DFT results

r2SCAN run on Zr3GaBiN2 in P21/m finished: volume of the unit cell (Z = 2) = 234.4 Å³
PBEsol run on F2 H1 Li1 in R-3m finished: unit-cell volume (hexagonal axes) = 101.8 Å³, number of atoms in the cell = 12
rVV10 run on Li2 O3 Si1 in Cmc2_1 finished: unit cell volume = 239.3 Å³, number of formula units Z = 4
PBE run on GaSn2 in Fm-3m finished: unit-cell volume = 338.5 Å³, number of atoms in the cell = 12, volume per atom = 28.21 Å³
PBEsol run on lithium azide (LiN3) finished: unit-cell volume = 85.04 Å³, number of atoms in the cell = 8
r2SCAN run on Li9CrN5 in P-1 finished: volume of the conventional unit cell (30 atoms) = 270.3 Å³
SevenNet-0+D3(BJ) (machine-learned potential) run on Br2 Ca1 H2 K2 in P4/mmm finished: unit cell volume (Z = 1) = 194.9 Å³
PET-MAD-S 1.6 (machine-learned potential) run on Au1 In1 La1 in P-62m finished: cell volume (Z = 3) = 228.8 Å³, volume per atom = 25.42 Å³